First-principles data

Formula; Symmetry; Case; Theory; Remark; Cleaving energy [J/m²]
BiSBr; P21/m; sheet, 1 layer; HSE06+D3; -; 0.17
PtSnHfSe6; No. 146; 2D sheet, 1-layer slab; r2SCAN+D3(BJ); -; 0.32
YZnPS; R-3m; sheet, 2 layers; rVV10; -; 0.34
VMoS4; No. 8; 2D sheet, number of layers: 2; r2SCAN+D3(BJ); -; 0.53
V2ZrHf2Se10; No. 12; 2D sheet, 1-layer slab; r2SCAN+D3(BJ); -; 0.38
TiSbSe4; No. 12; 2D sheet, number of layers: 3; r2SCAN+D3(BJ); doubtful; 0.32
WTa2S5Se; No. 8; 2D sheet, 1-layer slab; r2SCAN+rVV10; -; 0.38
RhSb3S8; No. 166; 2D sheet, number of layers: 2; rev-vdW-DF2; -; 0.34
HfS2; No. 166; 2D sheet, number of layers: 3; rVV10; -; 0.36
NiTe; No. 160; 2D sheet, number of layers: 3; rVV10; -; 0.63
rhombohedral As2Te3; -; 2D sheet, number of layers: 2; DFT (LDA); -; 0.35
TlOsOCl4; No. 12; 2D sheet, 1-layer slab; r2SCAN+rVV10; -; 0.30
ordered SnS0.5Se1.5; No. 166; 2D sheet, number of layers: 2; HSE06+D3; -; 0.21
RuSe2; No. 12; 2D sheet, number of layers: 2; HSE06+D3; -; 0.35
MoSnS3Se; No. 12; 2D sheet, 1-layer slab; rVV10; -; 0.43
ordered ZrS1.75Se0.25; No. 8; 2D sheet, number of layers: 3; rVV10; -; 0.43
CuC4NH3I; P-1; sheet, 2 layers; rev-vdW-DF2; -; 0.25
Sn3TiS7Se; No. 6; 2D sheet, number of layers: 2; r2SCAN+D3(BJ); -; 0.32
CoI3; No. 12; 2D sheet, 1-layer slab; rVV10; -; 0.33
AgScP2Se6; No. 163; 2D sheet, 1-layer slab; MACE-MPA-0+D3(BJ) (machine-learned potential); -; 0.39
MoSnPtS6; No. 149; 2D sheet, 1-layer slab; r2SCAN+rVV10; -; 0.31
Sn2Te3; No. 166; 2D sheet, 1-layer slab; rVV10; doubtful; 0.48
Hf3Te2; I4/mmm; sheet, 1 layer; r2SCAN+rVV10; -; 0.45
Co2AsTe2; No. 194; 2D sheet, number of layers: 3; r2SCAN+D3(BJ); -; 0.52
Mo2W3S5Se5; No. 8; 2D sheet, number of layers: 2; rVV10; -; 0.48
ZrHfS2Te2; No. 8; 2D sheet, 1-layer slab; rVV10; -; 0.39
PtS2Cl2; No. 12; 2D sheet, number of layers: 4; HSE06+D3; -; 0.21
Sb6S4Te5; No. 8; 2D sheet, 1-layer slab; r2SCAN+D3(BJ); -; 0.30
Ti2Hf3S5Se5; No. 8; 2D sheet, number of layers: 2; rVV10; -; 0.39
Pt2HfS2Se4; No. 12; 2D sheet, 1-layer slab; rVV10; -; 0.43
MnMg2I6; No. 162; 2D sheet, number of layers: 2; SCAN+rVV10; -; 0.17
HgHI; P1; sheet, 2 layers; HSE06+D3; -; 0.08